{"formula": "Ti6C3S2", "sg": "C2/m", "case": "(100)-plane biaxial strain: -1%", "xc": "r²SCAN", "d_max from C to its first coordination shell [Å]": 2.169, "ε_⊥ (normal to the (100) plane) [%]": 0.689}
{"formula": "Hf5TiC2N4", "sg": "C2/m", "case": "+1.5% biaxial strain in the (001) plane", "xc": "r²SCAN", "d_max from C to its first coordination shell [Å]": 2.268, "ε_⊥ (normal to the (001) plane) [%]": -0.704}